Simulation summary

Crystal  Space group  Case  Theory  Remark  Result
K2CuAuO4  Amm2  -  PBEsol+U  doubtful  hole mass (harmonic mean over directions) 2.287 m_e
Ge₂TiCl₈  C2/m, #12  -  GLLB-SC  -  hole mass (harmonic mean over directions) 0.723 m_e
Lu₆TeO₁₂  R3̄, #148  lattice parameters set to Bi₆TeO₁₂ values  r²SCAN  -  hole mass (harmonic mean over directions) 3.628 m_e; shear modulus (Hill average) 47.00 GPa; Young's modulus (Hill average) 112.6 GPa; elastic constant C11 94.16 GPa; elastic constant C12 20.39 GPa
lithium hexafluorobismuthate  P312, #149  -  HISS  doubtful  hole mass (harmonic mean over directions) 3.340 m_e
GeBi₂S₄  R3̄m, #166  2D sheet, N = 2 layers  HLE17  doubtful  hole mass (harmonic mean over directions) 0.903 m_e
K₂SnSeTe  P2₁/m, #11  -  r²SCAN  -  hole mass (harmonic mean over directions) 0.454 m_e
GdSbO₄  P2/c, #13  -  HSE  -  hole mass (harmonic mean over directions) 1.706 m_e; shear modulus (Hill average) 68.46 GPa; Young's modulus (Hill average) 173.0 GPa; largest spin moment on one atom 6.927 μB; Poisson's ratio (Hill average) 0.264; longitudinal speed of sound in a polycrystal 5.398 km/s
BaSeCl  Immm  -  GGA-PBEsol  doubtful  hole mass (harmonic mean over directions) 1.522 m_e
Ag₂AlBSe₄  I4̄, #82  -  r2SCAN+D3(BJ)  -  hole mass (harmonic mean over directions) 0.774 m_e
Kr  Fm-3m  at 4.5 GPa  TM  doubtful  hole mass (harmonic mean over directions) 1.186 m_e
MgCd₄Se₅  R3m, #160  -  GGA-PBEsol  -  hole mass (harmonic mean over directions) 0.214 m_e; shear modulus (Hill average) 15.30 GPa; Young's modulus (Hill average) 41.73 GPa; elastic constant C11 76.58 GPa; elastic constant C12 40.93 GPa
YSAt  P2₁/m, #11  -  r²SCAN  -  hole mass (harmonic mean over directions) 0.548 m_e
TeSO₆  R3̄, #148  -  r²SCAN  -  hole mass (harmonic mean over directions) 2.334 m_e
Zn7SeTe6  R3m  -  r²SCAN  -  hole mass (harmonic mean over directions) 0.254 m_e
Mg₂Pb₃S₄Se  R3m, #160  -  r2SCAN+SOC  -  hole mass (harmonic mean over directions) 0.698 m_e
Ge3Si7  R3m  -  r2SCAN-L  -  hole mass (harmonic mean over directions) 0.197 m_e